First-principles data

formula & symmetry & functional & remark & result \\
\hline
Hf2ZrVO8 & Cmmm & PET-OMat-S (machine-learned potential) & - & conventional cell volume (24 atoms) 292.8 Å³; volume per atom 12.20 Å³ \\
niobium tetratelluride (NbTe$_{4}$) & P4/ncc & r2SCAN+rVV10 & - & unit-cell volume 1780 Å³; number of formula units Z 12 \\
La2Mn2O3Se2 & I4/mmm & HSE06 & - & unit cell volume (Z = 2) 325.3 Å³; volume per atom 18.07 Å³ \\
CaSnS$_{2}$ & P4/mmm & optB88-vdW & - & volume of the conventional unit cell (4 atoms) 96.41 Å³ \\
AuAsTe & C2/c & PBEsol & doubtful: it relaxed to a cell whose proportions differ from the given one's by over 8% & cell volume (24 atoms) 568.3 Å³ \\
PbCdSe$_{2}$ & R$\bar{3}$m & PBEsol & - & volume of the unit cell (hexagonal axes) 303.0 Å³; number of formula units Z 3; volume per atom 25.25 Å³ \\
dipotassium sulfide (K$_{2}$S) & P4$_{2}$/mnm & r2SCAN & - & unit cell volume 245.7 Å³; number of formula units Z 2; volume per atom 40.94 Å³ \\
LaYO$_{2}$I$_{2}$ & Imma & SevenNet-0+D3(BJ) (machine-learned potential) & - & unit cell volume (24 atoms) 571.6 Å³ \\